| Compound | Space group | Method | Result |
|---|---|---|---|
| intermetallic NbVAl2 | P4/mmm | r2SCAN | shear modulus 65.1 GPa; Young's modulus 170 GPa; Poisson ratio 0.30; density 5.27 g/cm³; hydrostatic bulk modulus 143 GPa; universal anisotropy index 8.6 |
| Rh3ZnB (rhodium zinc boride) | P6_3/mmc | r2SCAN | shear modulus 42.0 GPa; Young's modulus 118 GPa; Poisson ratio 0.40; density 10 g/cm³; hydrostatic bulk modulus 201 GPa; universal anisotropy index 0.41 |
| intermetallic Ta3W | P4/mmm | r2SCAN | shear modulus 64 GPa; Young's modulus 176 GPa |
| intermetallic TaCuAl | Amm2 | r2SCAN | shear modulus 112 GPa; Young's modulus 280 GPa |
| Bi4GeTe6S | P-3m1 | r2SCAN+rVV10 | shear modulus 20.5 GPa; Young's modulus 50.8 GPa; Poisson ratio 0.24; density 7.33 g/cm³; hydrostatic bulk modulus 30.1 GPa; universal anisotropy index 1.5 |
| Ni3Mo2O8(SeO3) | P-1 | r2SCAN+U | shear modulus 56.5 GPa; Young's modulus 147 GPa; Poisson ratio 0.30; density 5.16 g/cm³; hydrostatic bulk modulus 122 GPa; universal anisotropy index 0.27 |
| Y3W2SbO12 | Pc | r2SCAN | shear modulus 69 GPa; Young's modulus 176 GPa |
| Cu2B2Se3S | C2 | r2SCAN | shear modulus 56.8 GPa; Young's modulus 144 GPa; Poisson ratio 0.27; density 5.37 g/cm³; hydrostatic bulk modulus 103 GPa; universal anisotropy index 0.57 |